Simulation summary

AgGaTeSe (No. 24)
functional: strained cells' levels (r²SCAN, without spin-orbit coupling)
hole deformation potential Ξh: 2.5 eV

Sc3InS6 (No. 146)
functional: strained cells' levels (r²SCAN, without spin-orbit coupling)
hole deformation potential Ξh: 2.3 eV

Rb2TlGaSn4 (No. 9), temperature: 600, bands: hse06, carriers: holes, doping: 19
functional: strained cells' levels (r²SCAN, without spin-orbit coupling)
hole deformation potential Ξh: 1.7 eV

2H-SnS2 (No. 164)
functional: strained cells' levels (r²SCAN, without spin-orbit coupling)
hole deformation potential Ξh: 3.3 eV

In2GeS (I-42d), temperature: 900, bands: hse06, carriers: holes, doping: 19
functional: strained cells' levels (r²SCAN, without spin-orbit coupling)
hole deformation potential Ξh: 0.9 eV